Calculated properties

At the r2SCAN level, BaSnV$_{2}$O$_{8}$ (P$\bar{3}$) shows a modulus of rigidity of 28.9 GPa, a modulus of elasticity in tension of 65.3 GPa, a Poisson's ratio σ of 0.13, a crystal density of 4.33 g/cm^3, a modulus of hydrostatic compression of 25.2 GPa and an A^U of 1.3.